Computed values

Formula & Symmetry & Case & Theory & Result \\
\hline
BrNZr & Pmmn & atomically thin sheet, 1L & r2SCAN+D3(BJ) & cleavage energy 0.24 J/m2 \\
AuCl6FeK2 & P21/c & - & r2SCAN+rVV10 & calculated band gap 0.98 eV \\
AgAuSe & Cmme & - & HSE06 & calculated minimum direct band gap 1.93 eV; ρ_calc 7.56 g cm⁻³; energy relative to the most stable decomposition products -19 meV/atom \\
Be2S3Zn & Pmn21 & temperature: 300, bands: hse06, carriers: holes, doping: 19 & AMSET (r2SCAN's bands fitted to HSE06's, with spin-orbit coupling) & Seebeck coefficient calculated with AMSET at room temperature and a hole concentration of 10¹⁹ cm⁻³ 301 μV K⁻¹ \\
LiO4Os & C2/m & - & HSE06 & calculated band gap 1.47 eV \\
Ba4HfO6 & R-3c & +0.5% (0001) biaxial strain & PET-OMat-S+D3(BJ) (machine-learned potential) & E_strain 0.451 meV/atom; direction-averaged in-plane stress σip (positive for tension) 0.780 GPa \\
CuKTe & P63/mmc & - & r2SCAN+rVV10 & ρ_calc 4.56 g cm⁻³; energy relative to the most stable decomposition products -4 meV/atom; energy of cohesion 3.21 eV per atom \\
La2SnO2S3 & C2/m & - & PBE & magnetization M 0.00 Bohr magnetons per atom \\